Calculated properties

Ti₂Rh in I4/mcm / DFT-PBEsol / unit-cell volume (12 atoms): 191.3 Å³
vanadium(III) metaphosphate (VP₃O₉) in Cc / r2SCAN+U / unit-cell volume (52 atoms): 647.4 Å³ / volume per atom: 12.45 Å³
BaAgCuS2 in Cmme / MACE-MPA-0 (machine-learned potential) / unit-cell volume: 459.1 Å³ / number of atoms in the cell: 20
SnGeTe₂ in P4/mmm / DFT-PBEsol / unit-cell volume: 113.2 Å³ / number of formula units Z: 1
Mo₂PdNiSi₂ in F-43m / DFT-r2SCAN / unit-cell volume (Z = 16): 1497 Å³ / volume per atom: 15.59 Å³
AgInTeSe in C2 / DFT-HSE06 / unit-cell volume: 498.3 Å³ / number of formula units Z: 4
W₂PdB₂ in Immm / DFT-PBEsol / unit-cell volume (Z = 2): 111.8 Å³
CsNa2AgO2 in Fmmm / DFT-PBEsol (remark: doubtful: it relaxed to a cell whose proportions differ from the given one's by over 8%) / unit-cell volume (24 atoms): 450.9 Å³
GaB₃N₃As in P3m1 / SCAN (remark: doubtful: the cell isn't fully relaxed) / unit-cell volume (Z = 1): 73.33 Å³
SrRu₂Sb₂ in I4/mmm / DFT-PBEsol / unit-cell volume (10 atoms): 220.9 Å³
Li₄CaGa in Imma / DFT-r2SCAN / unit-cell volume (24 atoms): 495.1 Å³
Ag2TcCl6 in R-3 / r2SCAN+rVV10 / unit-cell volume (hexagonal axes): 606.1 Å³ / number of formula units Z: 3 / volume per atom: 22.45 Å³
ScIrPdB₂ in I-4m2 / MACE-MPA-0 (machine-learned potential) / unit-cell volume (10 atoms): 122.6 Å³
GeO2 in Fm-3m / PBE+D3(BJ) / unit-cell volume: 110.2 Å³ / number of atoms in the cell: 12 / volume per atom: 9.183 Å³
NbVCu2Ge4 in P4mm / PET-OMAD-S (machine-learned potential) / unit-cell volume: 114.4 Å³ / number of formula units Z: 1
silicon monophosphide (SiP) in C2/m / DFT-r2SCAN / unit-cell volume: 493.2 Å³ / number of atoms in the cell: 24